Computed values

| crystal | space group | system | theory | result |
|---|---|---|---|---|
| WRu3N4 | Pmm2, orthorhombic | - | PBEsol+DMFT | coefficient of the T-linear term in the electronic heat capacity 13.848 mJ/(mol K²) |
| Cd4SSe2Te | P-4m2, tetragonal | - | PET-OMAD-S (machine-learned potential) | softest optical mode frequency at q = 0 (negative if unstable) 31.95 cm-1; linear CTE α_avg (300 K) 4.928 ppm/°C; mode-averaged Grüneisen parameter at room temperature 0.535; molar heat capacity at constant pressure and 300 K 192.08 J/(mol K); 298.15 K entropy 341.28 J/(mol K) |
| Tb5YN4 | P-3m1, trigonal | element: Y | PBEsol, harmonic, at constant volume | constant-volume heat capacity at 298 K (PBEsol, harmonic approximation) 218 J/(mol K) |
| Zr2TiSe4 | C2/m, monoclinic | - | r²SCAN | distance to the convex hull 21 meV/atom; cohesive energy per atom 5.23 eV per atom; electronic density of states at the Fermi level N(E_F) 0.38 per eV per atom; bare electronic specific heat coefficient γ 6.23 mJ/(mol K²); crystallographic density D_x 5.88 g/cc |
| NaCl-type TbS | - | - | r²SCAN | heat capacity at constant volume (50 K) 16.2 J/(mol K); heat capacity at constant volume (100 K) 29.4 J/(mol K); heat capacity at constant volume (200 K) 42.0 J/(mol K); heat capacity at constant volume (298 K) 46.0 J/(mol K); heat capacity at constant volume (600 K) 48.8 J/(mol K); heat capacity at constant volume (1000 K) 49.6 J/(mol K) |
| Y5Mg4 | P63/mcm, hexagonal | - | r²SCAN | distance to the convex hull 97 meV/atom; cohesive energy per atom 3.05 eV per atom; electronic density of states at the Fermi level N(E_F) 1.17 per eV per atom; bare electronic specific heat coefficient γ 24.84 mJ/(mol K²); crystallographic density D_x 3.44 g/cc |
| LaMg8Ni4 | I4/mmm | - | r²SCAN | distance to the convex hull 72 meV/atom; cohesive energy per atom 2.86 eV per atom; electronic density of states at the Fermi level N(E_F) 0.63 per eV per atom; bare electronic specific heat coefficient γ 19.4 mJ/(mol K²); crystallographic density D_x 4.05 g/cc |
| Si7C | P-43m, cubic | - | r²SCAN | V(300 K) 17.41 Å^3/atom; density ρ at room temperature 2.49 g/cc; static-lattice bulk modulus 113 GPa; bulk modulus (0 K) 111 GPa; bulk modulus (300 K) 110 GPa; heat capacity C_p at room temperature 152.0 J/(mol K) |
| Ba2Cu4GaGe3 | P-4m2, tetragonal | - | r²SCAN | distance to the convex hull 102 meV/atom; cohesive energy per atom 3.71 eV per atom; electronic density of states at the Fermi level N(E_F) 0.48 per eV per atom; bare electronic specific heat coefficient γ 11.3 mJ/(mol K²); crystallographic density D_x 6.77 g/cc |
| TaPd | P4/nmm, tetragonal | - | PBEsol | softest optical mode frequency at q = 0 (negative if unstable) 133.3 cm-1; linear CTE α_avg (300 K) 7.157 ppm/°C; mode-averaged Grüneisen parameter at room temperature 1.947; molar heat capacity at constant pressure and 300 K 49.32 J/(mol K); 298.15 K entropy 74.24 J/(mol K) |
| Y2Ru3Cu | R-3m | - | r²SCAN | distance to the convex hull 13 meV/atom; cohesive energy per atom 5.46 eV per atom; electronic density of states at the Fermi level N(E_F) 0.83 per eV per atom; bare electronic specific heat coefficient γ 11.76 mJ/(mol K²); crystallographic density D_x 8.70 g/cc |
| Ba3Ag2Sn4 | C2/m, monoclinic | - | r²SCAN | distance to the convex hull 14 meV/atom; cohesive energy per atom 3.39 eV per atom; electronic density of states at the Fermi level N(E_F) 0.60 per eV per atom; bare electronic specific heat coefficient γ 12.69 mJ/(mol K²); crystallographic density D_x 6.01 g/cc; ΔH_f (incl. SOC) -0.624 eV per atom |
| CaNi4Sb2 | I4/mcm, tetragonal | (100) face, thickness t = 7.6 Å | PBEsol+DMFT | coefficient of the T-linear term in the electronic heat capacity 24.864 mJ/(mol K²) |
| V3RuCN | C2, monoclinic | - | PBEsol+DMFT | coefficient of the T-linear term in the electronic heat capacity 7.056 mJ/(mol K²) |
| Ba2CuSn3 | Fmmm, orthorhombic | - | r²SCAN | distance to the convex hull 4 meV/atom; cohesive energy per atom 3.58 eV per atom; electronic density of states at the Fermi level N(E_F) 0.20 per eV per atom; bare electronic specific heat coefficient γ 2.76 mJ/(mol K²); crystallographic density D_x 5.86 g/cc; ΔH_f (incl. SOC) -0.629 eV per atom |
| TiTaFeRu | P4mm, tetragonal | - | r²SCAN | distance to the convex hull 65 meV/atom; cohesive energy per atom 6.30 eV per atom; electronic density of states at the Fermi level N(E_F) 0.55 per eV per atom; bare electronic specific heat coefficient γ 5.16 mJ/(mol K²); crystallographic density D_x 11.06 g/cc; ΔH_f (incl. SOC) -0.405 eV per atom |
| TaNbZn | P4/nmm, tetragonal | - | PBEsol+DMFT | coefficient of the T-linear term in the electronic heat capacity 6.534 mJ/(mol K²) |
| Ta3Ni4 | I4/mmm, tetragonal | +2% [100] uniaxial strain | PBEsol+DMFT | coefficient of the T-linear term in the electronic heat capacity 9.590 mJ/(mol K²) |
| Nb2Fe | I4/mcm, tetragonal | - | r²SCAN | distance to the convex hull 77 meV/atom; cohesive energy per atom 5.79 eV per atom; electronic density of states at the Fermi level N(E_F) 0.84 per eV per atom; bare electronic specific heat coefficient γ 5.94 mJ/(mol K²); crystallographic density D_x 8.40 g/cc |
| Sc3CSb | Cmmm, orthorhombic | - | r²SCAN | distance to the convex hull 17 meV/atom; cohesive energy per atom 5.33 eV per atom; electronic density of states at the Fermi level N(E_F) 0.50 per eV per atom; bare electronic specific heat coefficient γ 5.90 mJ/(mol K²); crystallographic density D_x 4.72 g/cc; ΔH_f (incl. SOC) -0.877 eV per atom |
| CaYCo2Ga | Imm2 | - | PBEsol+DMFT | coefficient of the T-linear term in the electronic heat capacity 16.625 mJ/(mol K²) |
| Pd5AgGa3 | P63/mcm, hexagonal | - | r²SCAN | distance to the convex hull 57 meV/atom; cohesive energy per atom 4.06 eV per atom; electronic density of states at the Fermi level N(E_F) 0.34 per eV per atom; bare electronic specific heat coefficient γ 7.11 mJ/(mol K²); crystallographic density D_x 10.48 g/cc |
| FeNi3Pd | P-1, triclinic | - | r²SCAN | distance to the convex hull 73 meV/atom; cohesive energy per atom 4.59 eV per atom; electronic density of states at the Fermi level N(E_F) 0.67 per eV per atom; bare electronic specific heat coefficient γ 7.90 mJ/(mol K²); crystallographic density D_x 9.53 g/cc |
| TiW4Si3C8 | P3m1 | - | PBEsol+DMFT | coefficient of the T-linear term in the electronic heat capacity 16.94 mJ/(mol K²) |
| β-CuB4O7 | - | - | r²SCAN | heat capacity at constant volume (50 K) 7 J/(mol K); heat capacity at constant volume (100 K) 31 J/(mol K); heat capacity at constant volume (200 K) 94 J/(mol K); heat capacity at constant volume (298 K) 148 J/(mol K); heat capacity at constant volume (600 K) 239 J/(mol K); heat capacity at constant volume (1000 K) 274 J/(mol K) |
| HfPdCu | I4mm, tetragonal | - | r²SCAN | distance to the convex hull 0.0 meV/atom; cohesive energy per atom 5.33 eV per atom; electronic density of states at the Fermi level N(E_F) 0.36 per eV per atom; bare electronic specific heat coefficient γ 2.55 mJ/(mol K²); crystallographic density D_x 12.13 g/cc; ΔH_f (incl. SOC) -0.544 eV per atom |
| Cr2Rh5Ir | Pbam | - | r²SCAN | distance to the convex hull 1 meV/atom; cohesive energy per atom 5.33 eV per atom; electronic density of states at the Fermi level N(E_F) 0.94 per eV per atom; bare electronic specific heat coefficient γ 17.76 mJ/(mol K²); crystallographic density D_x 12.35 g/cc; ΔH_f (incl. SOC) -0.171 eV per atom |
| FeCo5 | P-62m, hexagonal | - | PBEsol+DMFT | coefficient of the T-linear term in the electronic heat capacity 70.32 mJ/(mol K²) |
| RbCo2Se2 | I4/mmm, tetragonal | - | PBEsol+DMFT | coefficient of the T-linear term in the electronic heat capacity 35.020 mJ/(mol K²) |
| Fe3PdB2 | Fmm2 | - | PBEsol+DMFT | coefficient of the T-linear term in the electronic heat capacity 131.34 mJ/(mol K²) |
| SrAu4Sb | F-43m, cubic | - | r²SCAN | distance to the convex hull 93 meV/atom; cohesive energy per atom 3.42 eV per atom; electronic density of states at the Fermi level N(E_F) 0.36 per eV per atom; bare electronic specific heat coefficient γ 5.16 mJ/(mol K²); crystallographic density D_x 12.73 g/cc; ΔH_f (incl. SOC) -0.414 eV per atom |
| Y6SnSb5 | C2/m, monoclinic | - | r²SCAN+rVV10 | distance to the convex hull 47 meV/atom; cohesive energy per atom 4.90 eV per atom; electronic density of states at the Fermi level N(E_F) 0.27 per eV per atom; bare electronic specific heat coefficient γ 7.6 mJ/(mol K²); crystallographic density D_x 5.90 g/cc; ΔH_f (incl. SOC) -1.278 eV per atom |